We ran r2SCAN on Sr2Zn4AlSi3 (P-4m2) and found that its main component V_zz of the EFG tensor at Sr is 2.72 ×10²¹ V/m², its η of the EFG at Sr is 0.61, its magnitude of the Sr quadrupole coupling constant is 20.0 MHz, its highest NQR transition frequency for Sr is 3.24 MHz, its main component V_zz of the EFG tensor at Al is -3.59 ×10²¹ V/m² and its η of the EFG at Al is 0.00. When BaIrSb (P2_13) is calculated with r²SCAN+rVV10, the main component V_zz of the EFG tensor at Ba is -0.88 ×10²¹ V/m², the η of the EFG at Ba is 0.00, the magnitude of the Ba quadrupole coupling constant is 5.04 MHz, the highest NQR transition frequency for Ba is 2.52 MHz, the main component V_zz of the EFG tensor at Sb is 17.5 ×10²¹ V/m² and the η of the EFG at Sb is 0.00. When SrFe2Al3 (Cmcm) is calculated with r2SCAN, the main component V_zz of the EFG tensor at Sr is -6.55 ×10²¹ V/m², the η of the EFG at Sr is 0.33, the magnitude of the Sr quadrupole coupling constant is 48.3 MHz, the highest NQR transition frequency for Sr is 7.98 MHz, the main component V_zz of the EFG tensor at Fe is -8.46 ×10²¹ V/m² and the η of the EFG at Fe is 0.48. We ran r2SCAN on La2Cu2AsO2Te (P4mm) and found that its main component V_zz of the EFG tensor at Cu is 1.28 ×10²¹ V/m², its η of the EFG at Cu is 0.34, its magnitude of the Cu quadrupole coupling constant is 6.83 MHz, its highest NQR transition frequency for Cu is 3.48 MHz, its main component V_zz of the EFG tensor at As is -12.5 ×10²¹ V/m² and its η of the EFG at As is 0.00. When Ag2TeSeS2 (Cc) is calculated with r2SCAN, the main component V_zz of the EFG tensor at Te is -31.8 ×10²¹ V/m², the η of the EFG at Te is 0.21, the main component V_zz of the EFG tensor at Se is 40.2 ×10²¹ V/m² and the η of the EFG at Se is 0.11. When V5Ge (Cmmm) is calculated with r2SCAN, the main component V_zz of the EFG tensor at Ge is 0.21 ×10²¹ V/m², the η of the EFG at Ge is 0.91, the magnitude of the Ge quadrupole coupling constant is 0.990 MHz and the highest NQR transition frequency for Ge is 0.153 MHz. When FeSb2 (Pnnm) is calculated with r2SCAN, the main component V_zz of the EFG tensor at Fe is -7.29 ×10²¹ V/m², the η of the EFG at Fe is 0.88, the main component V_zz of the EFG tensor at Sb is -24.9 ×10²¹ V/m², the η of the EFG at Sb is 0.27, the magnitude of the Sb quadrupole coupling constant is 327 MHz and the highest NQR transition frequency for Sb is 96.8 MHz. When FeBr2 (C2/m) is calculated with r²SCAN+U+rVV10, the main component V_zz of the EFG tensor at Fe is 20.0 ×10²¹ V/m², the η of the EFG at Fe is 0.08, the main component V_zz of the EFG tensor at Br is -4.30 ×10²¹ V/m², the η of the EFG at Br is 0.28, the magnitude of the Br quadrupole coupling constant is 32.1 MHz and the highest NQR transition frequency for Br is 16.3 MHz. We ran r2SCAN on EuPd2P2 (I4/mmm) and found that its main component V_zz of the EFG tensor at Eu is -2.24 ×10²¹ V/m², its η of the EFG at Eu is 0.19, its magnitude of the Eu quadrupole coupling constant is 48.8 MHz, its highest NQR transition frequency for Eu is 14.5 MHz, its main component V_zz of the EFG tensor at P is 5.25 ×10²¹ V/m² and its η of the EFG at P is 0.01. When RbCu2CrS4 (Ama2) is calculated with r2SCAN, the main component V_zz of the EFG tensor at Rb is -1.59 ×10²¹ V/m², the η of the EFG at Rb is 0.75, the magnitude of the Rb quadrupole coupling constant is 5.12 MHz and the highest NQR transition frequency for Rb is 2.79 MHz. We ran r2SCAN on Sc4Ru3Al (P4/mmm) and found that its main component V_zz of the EFG tensor at Sc is -1.15 ×10²¹ V/m², its η of the EFG at Sc is 0.28, its magnitude of the Sc quadrupole coupling constant is 6.11 MHz, its highest NQR transition frequency for Sc is 1.30 MHz, its main component V_zz of the EFG tensor at Al is -0.21 ×10²¹ V/m² and its η of the EFG at Al is 0.00. When YAlIrO6 (P-31c) is calculated with r2SCAN, the main component V_zz of the EFG tensor at Y is -4.42 ×10²¹ V/m², the η of the EFG at Y is 0.10, the main component V_zz of the EFG tensor at Al is 0.31 ×10²¹ V/m², the η of the EFG at Al is 0.14, the magnitude of the Al quadrupole coupling constant is 1.11 MHz and the highest NQR transition frequency for Al is 0.333 MHz. We ran r2SCAN on CaCo2CP (Cmcm) and found that its main component V_zz of the EFG tensor at Ca is 1.80 ×10²¹ V/m², its η of the EFG at Ca is 0.82, its magnitude of the Ca quadrupole coupling constant is 1.78 MHz, its highest NQR transition frequency for Ca is 0.354 MHz, its main component V_zz of the EFG tensor at Co is 4.25 ×10²¹ V/m² and its η of the EFG at Co is 0.20. When NiTa8C4S8 (R-3m) is calculated with r2SCAN, the main component V_zz of the EFG tensor at Ni is 0.51 ×10²¹ V/m², the η of the EFG at Ni is 0.00, the magnitude of the Ni quadrupole coupling constant is 1.99 MHz and the highest NQR transition frequency for Ni is 0.997 MHz. We ran r2SCAN on Ba2Pt4AgSb3 (P-4m2) and found that its main component V_zz of the EFG tensor at Ba is 0.97 ×10²¹ V/m², its η of the EFG at Ba is 0.77, its magnitude of the Ba quadrupole coupling constant is 5.55 MHz, its highest NQR transition frequency for Ba is 3.03 MHz, its main component V_zz of the EFG tensor at Ag is 5.68 ×10²¹ V/m² and its η of the EFG at Ag is 0.00. When PdPtCuSn (I-4m2) is calculated with r2SCAN, the main component V_zz of the EFG tensor at Pd is 4.98 ×10²¹ V/m², the η of the EFG at Pd is 0.00, the magnitude of the Pd quadrupole coupling constant is 79.5 MHz, the highest NQR transition frequency for Pd is 23.9 MHz, the main component V_zz of the EFG tensor at Cu is -3.15 ×10²¹ V/m² and the η of the EFG at Cu is 0.00. When YFe4In (F-43m) is calculated with r2SCAN, the main component V_zz of the EFG tensor at Y is 0.00 ×10²¹ V/m², the main component V_zz of the EFG tensor at Fe is -7.55 ×10²¹ V/m², the η of the EFG at Fe is 0.00 and the main component V_zz of the EFG tensor at In is 0.00 ×10²¹ V/m². We ran r2SCAN on Cs3BiF7 (Cm) and found that its main component V_zz of the EFG tensor at Bi is 8.46 ×10²¹ V/m², its η of the EFG at Bi is 0.31, its magnitude of the Bi quadrupole coupling constant is 86.3 MHz and its highest NQR transition frequency for Bi is 14.3 MHz. When Ba2CuSi (R3m) is calculated with r²SCAN+rVV10, the main component V_zz of the EFG tensor at Cu is 9.93 ×10²¹ V/m², the η of the EFG at Cu is 0.00, the magnitude of the Cu quadrupole coupling constant is 52.8 MHz, the highest NQR transition frequency for Cu is 26.4 MHz, the main component V_zz of the EFG tensor at Si is -1.07 ×10²¹ V/m² and the η of the EFG at Si is 0.00. When AuCu3-type YIn3 is calculated with r2SCAN, the main component V_zz of the EFG tensor at Y is 0.00 ×10²¹ V/m², the main component V_zz of the EFG tensor at In is 11.9 ×10²¹ V/m², the η of the EFG at In is 0.00, the magnitude of the In quadrupole coupling constant is 222 MHz and the highest NQR transition frequency for In is 37.1 MHz. When Ba4Ga4SnSe12 (P-42_1c) is calculated with r²SCAN+rVV10, the main component V_zz of the EFG tensor at Ba is 7.41 ×10²¹ V/m², the η of the EFG at Ba is 0.15, the magnitude of the Ba quadrupole coupling constant is 42.3 MHz, the highest NQR transition frequency for Ba is 21.2 MHz, the main component V_zz of the EFG tensor at Ga is -2.86 ×10²¹ V/m² and the η of the EFG at Ga is 0.74. When ScSAt (Pmmn) is calculated with r²SCAN+rVV10, the main component V_zz of the EFG tensor at Sc is 0.66 ×10²¹ V/m², the η of the EFG at Sc is 0.85, the magnitude of the Sc quadrupole coupling constant is 3.49 MHz, the highest NQR transition frequency for Sc is 0.690 MHz, the main component V_zz of the EFG tensor at S is -0.60 ×10²¹ V/m² and the η of the EFG at S is 0.64. When LiSrY2(BO3)3 (P321) is calculated with r2SCAN, the main component V_zz of the EFG tensor at Li is -0.164 ×10²¹ V/m², the η of the EFG at Li is 0.30, the magnitude of the Li quadrupole coupling constant is 0.159 MHz, the highest NQR transition frequency for Li is 0.081 MHz, the main component V_zz of the EFG tensor at Sr is 5.82 ×10²¹ V/m² and the η of the EFG at Sr is 0.06. When Ba2SrMoO6 (P21/c) is calculated with r2SCAN, the main component V_zz of the EFG tensor at Ba is -6.44 ×10²¹ V/m², the η of the EFG at Ba is 0.30, the magnitude of the Ba quadrupole coupling constant is 36.8 MHz, the highest NQR transition frequency for Ba is 18.7 MHz, the main component V_zz of the EFG tensor at Sr is -1.88 ×10²¹ V/m² and the η of the EFG at Sr is 0.72. When Rh2IrZn (Cm) is calculated with r2SCAN, the main component V_zz of the EFG tensor at Zn is 3.07 ×10²¹ V/m², the η of the EFG at Zn is 0.12, the magnitude of the Zn quadrupole coupling constant is 9.05 MHz and the highest NQR transition frequency for Zn is 2.71 MHz. We ran r2SCAN on Ca6Ag5Ga (Cmmm) and found that its main component V_zz of the EFG tensor at Ga is 2.32 ×10²¹ V/m², its η of the EFG at Ga is 0.07, its magnitude of the Ga quadrupole coupling constant is 9.61 MHz and its highest NQR transition frequency for Ga is 4.81 MHz. When Bi2MgMnS4Cl2 (C2/m) is calculated with r2SCAN, the main component V_zz of the EFG tensor at Cl is -4.87 ×10²¹ V/m², the η of the EFG at Cl is 0.66, the magnitude of the Cl quadrupole coupling constant is 9.63 MHz and the highest NQR transition frequency for Cl is 5.15 MHz. We ran r2SCAN on CaAlGe (P-6m2) and found that its main component V_zz of the EFG tensor at Ca is 0.79 ×10²¹ V/m², its η of the EFG at Ca is 0.00, its magnitude of the Ca quadrupole coupling constant is 0.779 MHz, its highest NQR transition frequency for Ca is 0.167 MHz, its main component V_zz of the EFG tensor at Al is 0.48 ×10²¹ V/m² and its η of the EFG at Al is 0.00. We ran r2SCAN on Na2SnH2F8 (C2/m) and found that its main component V_zz of the EFG tensor at Na is -0.48 ×10²¹ V/m², its η of the EFG at Na is 0.11, its magnitude of the Na quadrupole coupling constant is 1.21 MHz, its highest NQR transition frequency for Na is 0.604 MHz, its main component V_zz of the EFG tensor at Sn is 7.02 ×10²¹ V/m² and its η of the EFG at Sn is 0.09. We ran r2SCAN on Y2RuInC (P4/mmm) and found that its main component V_zz of the EFG tensor at In is -6.95 ×10²¹ V/m², its η of the EFG at In is 0.00, its magnitude of the In quadrupole coupling constant is 130 MHz, its highest NQR transition frequency for In is 21.6 MHz, its main component V_zz of the EFG tensor at C is -3.26 ×10²¹ V/m² and its η of the EFG at C is 0.00. When La12Fe6Sb (Im-3) is calculated with r2SCAN, the main component V_zz of the EFG tensor at Sb is 1.79 ×10²¹ V/m², the η of the EFG at Sb is 0.73, the magnitude of the Sb quadrupole coupling constant is 23.6 MHz and the highest NQR transition frequency for Sb is 6.52 MHz. When TlU(PO4)2 (P-3m1) is calculated with r²SCAN+U, the main component V_zz of the EFG tensor at Tl is 4.70 ×10²¹ V/m², the η of the EFG at Tl is 0.00, the main component V_zz of the EFG tensor at P is -5.41 ×10²¹ V/m² and the η of the EFG at P is 0.00.